First-principles data

Within r²SCAN, the monoclinic IrSiSe (001) surface (space group P2_1/c) (Se termination above Si, from the bulk band edges) is found to have a surface EA of 4.32 eV.
Within HSE03, hexagonal Ti2TaC (space group P6_3/mmc) (at 20 GPa) is found to have a N(E) within ~0.2 eV of E_F of 0.652 states/eV per atom.
triclinic C12H15NO4 (space group P-1) was studied in r2SCAN+rVV10, where its B_0 equals 11 GPa.
monoclinic Cs2NbSeS2 (space group C2/m) was studied in r2SCAN+rVV10, where its CBM effective mass equals 1.70 m_e.
CB electrons in triclinic C6H16O4SSn (space group P-1) was studied in HSE06+SOC, where its Seebeck coefficient S at T = 300 K and doping concentration 1e+18 cm⁻³ equals -476 μV K⁻¹, its Seebeck coefficient S at T = 300 K and doping concentration 1e+19 cm⁻³ equals -281 μV K⁻¹, its Seebeck coefficient S at T = 300 K and doping concentration 1e+20 cm⁻³ equals -112 μV K⁻¹ and its Seebeck coefficient S at T = 300 K and doping concentration 1e+21 cm⁻³ equals -21 μV K⁻¹.
The (100) surface of Sr2Ti6O13 (space group C2/m) (ending in O over Sr, from the bulk band edges) was studied in r2SCAN+U, where its surface IP equals 4.25 eV.
tetragonal Ce2Ir4GeSi3 (space group P-4m2) was studied in r²SCAN, where its Ce spin moment magnitude (with SOC) equals 0.64 μ_B.
Within r²SCAN, orthorhombic Ca2AuGe3 (space group Fddd) is found to have a density of states at the Fermi level with spin-orbit coupling of 0.16 per eV per atom.
Lu2TiNbGe2 (space group P-4m2) was studied in HSE06, where its frequency of the lowest Γ-point optical mode (negative values denote imaginary frequencies) equals 87.71 1/cm.
CaLa2AlN (space group P4/mmm) was studied in r2SCAN+rVV10, where its La quadrupolar coupling constant C_Q (absolute value) equals 127 MHz, its highest nuclear quadrupole resonance frequency of lanthanum equals 27.0 MHz, its main component V_zz of the EFG tensor at Al equals 0.27 ×10²¹ V/m², its EFG asymmetry (Al) equals 0.00, its Al quadrupolar coupling constant C_Q (absolute value) equals 0.962 MHz and its highest nuclear quadrupole resonance frequency of aluminum equals 0.289 MHz.
Within GAM, cubic MgZnSi (space group F-43m) is found to have a N(E) within ~0.2 eV of E_F of 0.184 states/eV per atom, an average v_F of 7.706 10⁵ m/s, a G_Hill of 30.09 GPa, a VRH Young's modulus of 78.40 GPa, a C11 of 90.12 GPa and a C12 of 54.40 GPa.
Within r²SCAN, Sc5TaIr6 (space group Immm) is found to have an unscreened free-electron (Drude) plasma energy of 4.62 eV, a lowest principal unscreened plasma frequency of 2.37 eV, a position of the lowest plasmon resonance of 13.38 eV, a Q_LSP (−ε′/ε″) at 633 nm of 0.11, an opaque-surface solar absorptance α_sol of 42 % and a T_lum (film thickness 10 nm) of 29 %.
Within r²SCAN, WC-type tantalum arsenide is found to have a cell volume per atom of 17.4 A^3/atom.
Within r²SCAN, the tetragonal Ag8In (301) surface (space group I4/mmm) (Ag8In termination above Ag8In) is found to have a surface energy per unit area of 0.87 J/m².
orthorhombic Sr2Ir2CuSi3 (space group Amm2) was studied in r²SCAN, where its lightness in the CIE L*a*b* color space equals 75, its CIE a* equals -2, its yellowness (b*) equals 8 and its chroma in the CIE L*a*b* colour space equals 8.
Within r2SCAN+U+rVV10, tetragonal Cu2MnBr4 (space group I-42m) is found to have an electron DOS mass m_de of 0.16 m_e, an effective DOS N_c (T = 300 K) of 1.7e+18 cm^-3, an energy offset of the next same-spin conduction band of 2.03 eV, an energy separation to the opposite-spin conduction band minimum of 0.32 eV, a hole effective mass of 1.9 m_e and a density-of-states mass m_d* for holes of 2.1 m_e.